Simulation summary

When delafossite LuAgO2 in R-3m is calculated with HSE06, the magnetic moment is 0.00 μB per formula unit. We ran HSE06 on NbLaBa₂O₆ in #12 and found that its magnetic moment is 0.00 μB per formula unit. When Th₈SbAs₃O₄N₄ in #156 is calculated with r2SCAN+rVV10, the magnetic moment is 0.00 μB per formula unit. We ran rev-vdW-DF2 on MnNiSeS3 in Cm (remark: another spin order may be lower) and found that its magnetic moment is 2.34 μB per formula unit. We ran r2SCAN+rVV10 on CuBaSe₂ in #129 and found that its magnetic moment is 0.00 μB per formula unit. When Cd7Zn2(OH)Se2S6Cl in Cmc21 is calculated with HSE06+D3, the magnetic moment is 0.00 μB per formula unit. We ran r2SCAN on InMg₂B₂ in #194 and found that its magnetic moment is 0.00 μB per formula unit. When ZrNiO₃ in #148 is calculated with r2SCAN, the magnetic moment is 0.00 μB per formula unit. We ran PBEsol on Al₄FeV₃Mn₈ in #221 (remark: doubtful; another spin order may be lower) and found that its magnetic moment is 8.98 μB per formula unit. When Co₂Ir₃Ru₂ in #12 is calculated with r2SCAN+rVV10 (remark: another spin order may be lower), the magnetic moment is 4.04 μB per formula unit. When AlBaSiH in #156 is calculated with HSE06, the magnetic moment is 0.00 μB per formula unit. When hafnium oxydifluoride in #166 is calculated with r2SCAN, the magnetic moment is 0.00 μB per formula unit.